Simulation summary

HP-bismuth(III) oxide was studied in r²SCAN, where its density equals 9.64 g/cm³, its energy above competing phases equals 35 meV/atom and its cohesive energy equals 3.87 eV/atom. Experiment gives Bi2O3 (monoclinic, P21/c) a cohesive energy of 3.573 eV per atom (0 K). Experiment gives Bi2O3 (α, P21/c) a density of 9.2 g/cm³ (directly measured density). GaLa$_{2}$Ge$_{2}$ (No. 63) was studied in LDA, where its density equals 7.02 g/cm³ and its states at Fermi level equals 0.67 per eV per atom. Li2TcBr6 (C2/m) was studied in r2SCAN+rVV10, where its density equals 4.37 g/cm³, its cohesive energy equals 3.07 eV/atom and its states at Fermi level equals 0.188 per eV per atom. Within r²SCAN, NiGdBC (No. 129) is found to have a density of 8.05 g/cm³, an energy above competing phases of -17 meV/atom, a cohesive energy of 6.14 eV/atom and a states at Fermi level of 0.19 per eV per atom. Within GGA-PBE, Zn$_{3}$Pd$_{2}$Lu (No. 191) is found to have a density of 9.47 g/cm³, an energy above competing phases of -26 meV/atom, a cohesive energy of 3.09 eV/atom and a states at Fermi level of 0.53 per eV per atom. Sn$_{2}$Zn$_{2}$AsP$_{3}$ (No. 160) was studied in r²SCAN, where its density equals 4.78 g/cm³, its energy above competing phases equals 50 meV/atom and its cohesive energy equals 3.03 eV/atom. CuAgS$_{4}$ (No. 10) was studied in r2SCAN+rVV10, where its density equals 4.64 g/cm³, its energy above competing phases equals 19 meV/atom, its cohesive energy equals 3.40 eV/atom and its states at Fermi level equals 0.42 per eV per atom. BaBr2 (P4/n) was studied in r2SCAN+rVV10, where its density equals 4.61 g/cm³, its energy above competing phases equals 20 meV/atom and its cohesive energy equals 4.27 eV/atom. When BaBr2 (Pnma) is measured, the density is 4.79 g/cm³ and the cohesive energy is 3.97 eV per atom. Within r²SCAN, beryllium hydride (No. 122) is found to have a density of 0.76 g/cm³, an energy above competing phases of -85 meV/atom and a cohesive energy of 2.91 eV/atom. In experiments on BeH2 (amorphous), the density is 0.65 g/cm³ (298 K). Within r²SCAN, LuMgNiIn4 (P4/mmm) is found to have a density of 7.97 g/cm³, an energy above competing phases of -4 meV/atom, a cohesive energy of 3.24 eV/atom and a states at Fermi level of 0.35 per eV per atom. Within r2SCAN+U, MnCrF6 (P21/c) is found to have a density of 3.80 g/cm³ and an energy above competing phases of 3 meV/atom. β-potassium ditelluride was studied in r2SCAN+rVV10, where its density equals 3.41 g/cm³, its energy above competing phases equals 17 meV/atom and its cohesive energy equals 2.71 eV/atom. Within r2SCAN+rVV10, AgCaI (No. 164) is found to have a density of 4.70 g/cm³, an energy above competing phases of 98 meV/atom, a cohesive energy of 3.23 eV/atom and a states at Fermi level of 0.19 per eV per atom. Within r2SCAN+rVV10, AgRb$_{2}$BSe$_{4}$ (No. 8) is found to have a density of 4.21 g/cm³, an energy above competing phases of 119 meV/atom and a cohesive energy of 3.35 eV/atom. Within GGA-PBE, LiCuAl2 (Fm-3m) is found to have a density of 3.74 g/cm³, an energy above competing phases of 7 meV/atom, a cohesive energy of 3.19 eV/atom and a states at Fermi level of 0.22 per eV per atom. MnCs$_{2}$I$_{6}$ (No. 225) was studied in r2SCAN+U+rVV10, where its density equals 4.96 g/cm³, its energy above competing phases equals 72 meV/atom and its states at Fermi level equals 0.55 per eV per atom. Pd$_{2}$MnCl$_{6}$ (No. 162) was studied in r2SCAN+U+rVV10, where its density equals 4.02 g/cm³ and its energy above competing phases equals 51 meV/atom. Within GGA-PBE, TiZrSi (No. 189) is found to have a density of 5.24 g/cm³, an energy above competing phases of -42 meV/atom, a cohesive energy of 6.15 eV/atom and a states at Fermi level of 0.59 per eV per atom. Within r²SCAN, SrAu5 (P6/mmm) is found to have a density of 13.87 g/cm³ and a states at Fermi level of 0.33 per eV per atom. Sc6CdZnN2 (Fm-3m) was studied in r²SCAN, where its density equals 4.57 g/cm³, its cohesive energy equals 4.73 eV/atom and its states at Fermi level equals 0.18 per eV per atom. Within r²SCAN, Fe$_{3}$TiZr$_{2}$Si$_{3}$ (No. 46) is found to have a density of 6.08 g/cm³, an energy above competing phases of 30 meV/atom, a cohesive energy of 5.55 eV/atom and a states at Fermi level of 0.44 per eV per atom. Within r2SCAN+rVV10, lead(II) iodide (No. 227) is found to have a density of 5.94 g/cm³, an energy above competing phases of -729 meV/atom and a cohesive energy of 2.73 eV/atom. As measured, PbI2 (P-3m1) has a cohesive energy of 2.02 eV per atom (heats of formation). As measured, PbI2 (hexagonal, P-3m1) has a density of 6160 kg/m³ (298 K). Within GGA-PBEsol, WSc$_{2}$O$_{6}$ (No. 19) is found to have a density of 6.06 g/cm³. Cu$_{2}$Ni$_{3}$SrSb$_{3}$ (No. 63) was studied in r²SCAN, where its density equals 7.55 g/cm³, its cohesive energy equals 3.75 eV/atom and its states at Fermi level equals 0.52 per eV per atom. Within r2SCAN+U, CrAgKO$_{4}$ (No. 1) (spin-restricted) is found to have a density of 3.83 g/cm³. AlTlO$_{2}$ (No. 227) was studied in r²SCAN, where its density equals 6.84 g/cm³ and its cohesive energy equals 5.11 eV/atom. Within r²SCAN, W$_{2}$Ta$_{3}$B$_{4}$C$_{3}$ (No. 187) is found to have a density of 13.92 g/cm³, a cohesive energy of 7.76 eV/atom and a states at Fermi level of 0.22 per eV per atom. lutetium(III) selenide (No. 167) was studied in optB86b-vdW, where its density equals 7.26 g/cm³. Within r2SCAN+D4, MoLi$_{3}$Br$_{6}$ (No. 189) is found to have a density of 4.17 g/cm³ and an energy above competing phases of 17 meV/atom. Within r2SCAN+U, Mn$_{2}$Li$_{2}$O$_{5}$ (No. 2) is found to have a density of 4.12 g/cm³. Pb$_{2}$Lu (No. 63) (spin-restricted) was studied in r²SCAN, where its density equals 11.89 g/cm³, its cohesive energy equals 3.67 eV/atom and its states at Fermi level equals 0.48 per eV per atom. Ta$_{3}$Te$_{3}$Se (No. 176) (spin-restricted) was studied in r2SCAN+rVV10, where its density equals 9.94 g/cm³, its cohesive energy equals 5.50 eV/atom and its states at Fermi level equals 0.385 per eV per atom.